formula & symmetry & system & functional & remark & result \\
\hline
Al4NP2Sb & P3m1 & - & PET-OMat-S (machine-learned potential) & - & lowest zone-centre optic mode frequency (negative when imaginary) 47.96 1/cm \\
sodium lanthanum selenide (NaLaSe$_{2}$) & R$\bar{3}$m & calculated at 300 K & r2SCAN+rVV10 & - & κ$_{lat}$ (a axis) 4.3 W m⁻¹ K⁻¹; lattice thermal conductivity κ$_{l}$ in the b direction 4.3 W m⁻¹ K⁻¹; lattice thermal conductivity along the c axis 1.6 W m⁻¹ K⁻¹ \\
Ba2CdB2O6 & C2/m & +2% uniaxial strain along [010] & hybrid DFT (HSE06) & - & computed minimum direct energy gap 5.077 eV \\
D022 Pt$_{3}$V & I4/mmm & (100) plane strained biaxially by +3%, remaining dimensions unchanged & DFT-PBEsol & without LO-TO splitting & highest Γ-point phonon frequency 160 1/cm \\